Simulation summary

At the r2SCAN with the coupling to phonons level, Al6ScY (#123) shows a Sommerfeld coefficient γ in r2SCAN of 6.78 mJ/(mol K²).
At the r2SCAN with the coupling to phonons level, Bi3Ca2Ba (#189) shows a Sommerfeld coefficient γ in r2SCAN of 3.36 mJ/(mol K²).